Calculated properties

* Li3VSe2Te2 (Cmm2, No. 35), at the lattice parameters of Li3NbSe2Te2: HSE06 nearest-neighbor distance averaged over all atoms 2.442 angstrom, mean distance between the vanadium site and the 4 closest atoms 2.381 angstrom
* NaRuF6 (P312, No. 149): PBEsol (remark: doubtful) harmonic mean of the directional hole effective masses 6.022 m₀